{"formula": "CsRbCuAs", "sg": "Ama2", "xc": "r2SCAN+rVV10", "convex hull distance ΔE_hull [meV atom⁻¹]": 12, "cohesive energy of the solid [eV per atom]": 2.62, "D_calc [g/cm³]": 4.61}
{"formula": "TlSbO2", "sg": "C2/c", "xc": "r2SCAN", "enthalpy of formation [eV per atom]": -1.19}
{"formula": "triclinic C10H11N3O2", "sg": "P-1, triclinic", "xc": "r2SCAN+rVV10", "calculated smallest direct band-gap energy E_g,dir [eV]": 1.60}
{"formula": "spinel MgTi2S4", "sg": "Fd-3m, cubic", "xc": "HSE06", "size of the largest magnetic moment inside any titanium atomic sphere [μB]": 0.82}
{"formula": "BaCuAl2", "sg": "R-3m", "xc": "r2SCAN", "reflectivity for light of wavelength 450 nm [%]": 39, "reflectivity for light of wavelength 550 nm [%]": 43, "reflectivity for light of wavelength 633 nm [%]": 42, "reflectivity for light of wavelength 650 nm [%]": 42}
{"formula": "monoclinic C2H4BrN3", "sg": "P2_1/c, monoclinic", "xc": "r2SCAN+rVV10", "energy separation between the two highest valence bands [eV]": 0.00}
{"formula": "Si4GeSn3", "sg": "P2", "case": "+2.4% uniaxial strain along [001], other dimensions held", "xc": "LDA", "density of states within about 0.2 eV of the Fermi energy [states/eV per atom]": 0.041}
{"formula": "amorphous Si78Mg22 oxynitride with 62% N", "xc": "r2SCAN+rVV10", "remark": "a learned potential made the glass", "material density [g/cm³]": 2.902, "elastic modulus (E) [GPa]": 183.432, "mean cation coordination number": 4.203, "mean bond distance [angstrom]": 1.809, "formation energy per atom [eV per atom]": -1.760}
{"formula": "tetragonal zirconium germanide (Zr2Ge)", "sg": "I4/mcm, tetragonal", "case": "(101) surface", "xc": "LDA", "surface energy σ [J/m²]": 2.15}
{"formula": "tetragonal ThP2S6", "sg": "P4_2/m, tetragonal", "xc": "r2SCAN+rVV10", "net spin moment [μ_B/atom]": 0.00}
{"formula": "spinel CuAl5S8", "case": "temperature: 300 K", "xc": "r2SCAN", "lattice thermal conductivity (k_L) [W m⁻¹ K⁻¹]": 7.9, "isotope-pure lattice thermal conductivity (LTC) [W m⁻¹ K⁻¹]": 8.0, "lattice contribution to the thermal conductivity with 100 nm grains [W m⁻¹ K⁻¹]": 4.2, "lattice contribution to the thermal diffusivity [mm²/s]": 3.9, "isochoric volumetric heat capacity [MJ/(m³ K)]": 2.01, "heat-capacity-weighted anharmonic phonon linewidth as a percentage of frequency": 1.6}
{"formula": "orthorhombic Rb2MoO2F4", "sg": "Ama2, orthorhombic", "case": "O vacancy (V_O)", "xc": "HSE06", "remark": "further charges may be stable", "(2+/+) thermodynamic transition level above the valence band edge [eV]": 1.30, "(2+/+) thermodynamic transition level below the conduction band edge [eV]": 3.81}
{"formula": "Cr3PtN", "sg": "P-4m2", "xc": "r2SCAN", "mean atoms-in-molecules (AIM) basin volume for Cr [Å3]": 9.8, "mean atoms-in-molecules (AIM) basin volume for Pt [Å3]": 23.0, "mean atoms-in-molecules (AIM) basin volume for N [Å3]": 9.3}
{"formula": "monoclinic sodium thallium osmium oxide (Na3Tl3OsO8)", "sg": "C2/m, monoclinic", "xc": "r2SCAN shifted to the HSE06 gap", "long-wavelength refractive index": 3.11, "ε_∞": 9.67, "optical anisotropy Δn in the long-wavelength limit": 1.746, "birefringence value (Δn) at λ = 589 nm": 0.401, "direct optical absorption onset E_onset at 1 μm⁻¹ [eV]": 1.15, "calculated absorption edge offset above E_g [eV]": 0.18}
{"formula": "tetragonal zirconium titanium oxide (Zr2TiO6)", "sg": "P4_2/mnm, tetragonal", "case": "hole transport", "xc": "HSE06 + SOC", "maximum S²σ/τ at 300 K [×10¹⁰ W/(m K² s)]": 5.7, "maximum S²σ/τ at 600 K [×10¹⁰ W/(m K² s)]": 15, "maximum S²σ/τ at 900 K [×10¹⁰ W/(m K² s)]": 26}
{"formula": "trigonal titanium tantalum aluminum carbide (TiTa3Al2C2)", "sg": "P3m1, trigonal", "xc": "r2SCAN", "enthalpy of formation [eV per atom]": -0.67}